PET-OMat-S (machine-learned potential) run on Al2Mn7 (No. 164) finished: polycrystalline shear modulus in the Voigt-Reuss-Hill approximation = 89.52 GPa, VRH Young's modulus = 216.2 GPa, stiffness matrix element C11 = 273.3 GPa, stiffness matrix element C12 = 65.43 GPa, stiffness matrix element C13 = 38.07 GPa, stiffness matrix element C33 = 280.3 GPa
PET-MAD-S 1.6 (machine-learned potential) run on AlCuHg2Se4 (No. 82) finished: polycrystalline shear modulus in the Voigt-Reuss-Hill approximation = 18.56 GPa, VRH Young's modulus = 50.16 GPa, stiffness matrix element C11 = 70.77 GPa, stiffness matrix element C12 = 49.48 GPa, stiffness matrix element C13 = 48.81 GPa, stiffness matrix element C33 = 69.51 GPa
rev-vdW-DF2 run on Br4Cl4HfZr (No. 3) finished: polycrystalline shear modulus in the Voigt-Reuss-Hill approximation = 5.28 GPa, VRH Young's modulus = 13.89 GPa, Γ-point frequency of the computational cell's topmost phonon branch = 302.2 cm⁻¹, mixing energy relative to HfCl2Br2 and ZrCl2Br2 in the P2/c structure = -0.159 meV/atom, Poisson's ratio (Hill) = 0.316
PET-MAD-S 1.6+D3(BJ) (machine-learned potential) run on B4S4Se3Te (No. 1) finished: polycrystalline shear modulus in the Voigt-Reuss-Hill approximation = 7.78 GPa, VRH Young's modulus = 19.30 GPa, Γ-point frequency of the computational cell's topmost phonon branch = 939.2 cm⁻¹, Poisson's ratio (Hill) = 0.241
PET-MAD-S 1.6 (machine-learned potential) run on BAl3PSb3 (R3m) finished: polycrystalline shear modulus in the Voigt-Reuss-Hill approximation = 18.91 GPa, VRH Young's modulus = 51.24 GPa, stiffness matrix element C11 = 70.50 GPa, stiffness matrix element C12 = 55.04 GPa, stiffness matrix element C13 = 36.77 GPa, stiffness matrix element C33 = 141.1 GPa
GGA-PBEsol run on CdS7Zn6 (No. 160) finished: polycrystalline shear modulus in the Voigt-Reuss-Hill approximation = 30.91 GPa, VRH Young's modulus = 81.58 GPa, stiffness matrix element C11 = 123.1 GPa, stiffness matrix element C12 = 52.90 GPa, stiffness matrix element C13 = 46.71 GPa
PET-MAD-S 1.6 (machine-learned potential) run on CsNa2Bi (R-3m) finished: polycrystalline shear modulus in the Voigt-Reuss-Hill approximation = 9.36 GPa, VRH Young's modulus = 22.03 GPa, stiffness matrix element C11 = 36.91 GPa, stiffness matrix element C12 = 6.58 GPa, stiffness matrix element C13 = 3.20 GPa, stiffness matrix element C33 = 14.13 GPa
SevenNet-0 (machine-learned potential) run on Ba2IrO4 (No. 10) finished: polycrystalline shear modulus in the Voigt-Reuss-Hill approximation = 25.47 GPa, VRH Young's modulus = 67.89 GPa, Poisson's ratio (Hill) = 0.333, speed of sound (longitudinal, polycrystalline) = 4.008 km/s, isotropic aggregate V_S = 2.007 km/s, θ_D^el = 247.3 K